When Ni3AlRh4Mo8 in I4/mmm, tetragonal is calculated with PET-OMat-S (machine-learned potential), the unit cell volume (32 atoms) is 455.8 Å³ and the volume per atom is 14.24 Å³.

We ran r2SCAN meta-GGA on HfTaNb2N4 in P-6m2 and found that its unit cell volume (8 atoms) is 86.80 Å³.

When SBN50 (BaSrNb4O12) in P2/m, monoclinic is calculated with DFT (PBEsol), the unit cell volume is 266.1 Å³, the number of atoms in the cell is 18 and the volume per atom is 14.78 Å³.

When anatase-type SnO2 in I41/amd is calculated with PET-OMat-S+D3(BJ) (machine-learned potential), the unit cell volume is 167.6 Å³, the number of atoms in the cell is 12 and the volume per atom is 13.97 Å³.

We ran DFT (PBEsol) on InOF in R-3m and found that its unit cell volume (hexagonal axes, 18 atoms) is 211.6 Å³.

When AlGaNAs in P2221, orthorhombic is calculated with PET-OMat-S (machine-learned potential), the unit cell volume is 132.7 Å³ and the number of formula units Z is 2.

We ran r2SCAN meta-GGA on LiCsS2 in Imm2, orthorhombic (remark: doubtful: it relaxed to a cell whose proportions differ from the given one's by over 8%) and found that its unit cell volume is 295.8 Å³ and its number of formula units Z is 2.

We ran r2SCAN+rVV10 on Si2H6Se in P43212, tetragonal and found that its unit cell volume (Z = 8) is 1014 Å³.

When thallium(I) orthovanadate (Tl3VO4) in Imm2, orthorhombic is calculated with r2SCAN meta-GGA, the unit cell volume (16 atoms) is 314.7 Å³.

When ordered AlP0.5As0.5 in P-4m2, tetragonal is calculated with DFT (PBE), the unit cell volume is 88.61 Å³ and the number of atoms in the cell is 4.

We ran r2SCAN meta-GGA on SnCaBa2S4 in P2/m, monoclinic and found that its unit cell volume is 227.5 Å³ and its number of atoms in the cell is 8.

We ran PET-OMat-S (machine-learned potential) on BiNaK2 in F-43m, cubic and found that its unit cell volume (16 atoms) is 585.5 Å³.